Calculated properties

## Pd4Sn3Si [Pm]
r2SCAN meta-GGA results
DOS(E_F): 0.26 per eV per atom

## KTl2InBr4 [P2/m]
r2SCAN meta-GGA results
calculated energy band gap: 2.14 eV

## K2Ba3Ta2Re2O13 [Cmcm]
r2SCAN meta-GGA results
V/N: 13.8 Å³ per atom

## amorphous Fe62B31C7
r2SCAN meta-GGA results
remark: a learned potential made the glass
mass density ρ_m: 6.95 g/cm3

## β-silicon nitride, silicon–oxygen defect pair (Si_N–O_N)
PBE0 results
remark: some electrons of O_N–Si_N(-4) may be the host's own; O_N–Si_N(-4) may not be converged
E(2-/4-) - E_VBM: 5.71 eV

## NaLi2CrF6 [R-3]
DFT (PBEsol) results
formation energy per atom: -2.82 eV atom⁻¹

## AgCd2InO4 [I-42m], using the AgZn2InO4 cell parameters
HSE06 hybrid DFT results
calculated energy band gap: 0.55 eV

## sodium hexatitanate (Na2Ti6O13) [C2/m], r²SCAN-relaxed geometry
LC-ωPBE results
calculated energy band gap: 10.04 eV
experiment: band gap = 3.5 eV (powder)

## Be2Zn3CdSe2Te4 [C2], -2% strain applied along the [100] axis
PET-OMat-S (machine-learned potential) results
lowest q = 0 optical phonon frequency ν_opt (minus sign if imaginary): 45.12 cm^-1

## InSbS3 [C2/m]
r²SCAN+D4 results
calculated direct gap E_g,dir: 1.543 eV

## Fr3WF8 [I-42m]
r²SCAN+U results
minimum W–F interatomic distance: 2.00 Å
minimum Fr–F interatomic distance: 3.01 Å

## Sr2CaS3 [P-3m1]
r²SCAN+rVV10 results
root-mean-square displacement of strontium along the c axis at 298 K: 0.089 Å
rms displacement of Sr perpendicular to c at 298 K: 0.088 Å
root-mean-square displacement of calcium along the c axis at 298 K: 0.090 Å
rms displacement of Ca perpendicular to c at 298 K: 0.094 Å
root-mean-square displacement of sulfur along the c axis at 298 K: 0.090 Å
rms displacement of S perpendicular to c at 298 K: 0.090 Å